{"compound": "CuO₂Rb₃", "space_group": "#92", "method": "r²SCAN+U", "unit cell volume [Å³]": 560.2, "number of formula units Z": 4}